Cu₃Ga₃S₂O₄ (space group P1̄) by SevenNet-0 (machine-learned potential) => conventional cell volume (12 atoms) 159.7 Å³, volume per atom 13.31 Å³
γ-germanium telluride by DFT (LDA) (remark: doubtful) => unit cell volume (Z = 4) 202.9 Å³, volume per atom 25.36 Å³
SrGa₂Te₄ (space group Cccm) by r2SCAN+rVV10 => volume of the conventional unit cell (Z = 4) 918.4 Å³, volume per atom 32.80 Å³
BiScAl₂O₆ (space group R3) by DFT (PBE) => unit cell volume (hexagonal axes) 321.9 Å³, number of atoms in the cell 30
Sc₃GaO (space group Pmmm) by DFT (PBEsol) => volume of the conventional unit cell 81.74 Å³, number of formula units Z 1
CrCu₈ (space group I4/mmm) by HSEsol => unit cell volume 215.6 Å³, number of atoms in the cell 18
Y₂ZrInN (space group P4/mmm) by DFT (r2SCAN) => unit-cell volume 104.3 Å³, number of formula units Z 1
MgHgTe₂ (space group P4̄m2) by r2SCAN+rVV10 => cell volume V 136.1 Å³, number of formula units Z 1
ScLuO3 (space group R-3c) by DFT (r2SCAN) => volume of the unit cell (hexagonal axes, Z = 6) 399.3 Å³
Hg₂SnSiP₄ (space group I4̄) by DFT (r2SCAN) => conventional cell volume 371.7 Å³, number of formula units Z 2, volume per atom 23.23 Å³
AlW2 (space group Fmmm) by rev-vdW-DF2 => conventional cell volume 187.2 Å³, number of atoms in the cell 12, volume per atom 15.60 Å³
IrNi₂Si₄ (space group R3̄m) by SCAN+rVV10 => unit cell volume (hexagonal axes, Z = 3) 277.9 Å³
Ti6CuSe2 (space group P-62m) by r2SCAN+SOC => volume of the unit cell (Z = 1) 141.7 Å³, volume per atom 15.74 Å³
SrHg₃B₄O₁₀ (space group P1) by DFT (r2SCAN) => cell volume 248.2 Å³, number of formula units Z 1, volume per atom 13.79 Å³
PbPd2O3 (space group Cmmm) by DFT (r2SCAN) => cell volume V (Z = 2) 177.3 Å³
SrCoCu₄ (space group P6̄m2) by DFT (PBEsol) => volume of the unit cell 89.76 Å³, number of formula units Z 1, volume per atom 14.96 Å³